Simulation summary

A C–vacancy defect pair (C_Si–V_Si) in beta-silicon nitride was studied in PBE0 (remark: C_Si–v_Si(-4) may not be converged; some electrons of C_Si–v_Si(-6) may be the host's own; C_Si–v_Si(-6) may not be converged; C_Si–v_Si can rearrange into a lower defect), where its transition level (6−/4−) above E_v equals 5.72 eV. Antisite Te on the Zn sublattice (Te_Zn) in CdTe3Zn2 (Cc) (4a (0.0, 0.42, 0.0)) was studied in HSE06, where its double acceptor level (2−/−) above E_v equals 1.58 eV and its double acceptor level (2−/−) below E_c equals 0.43 eV.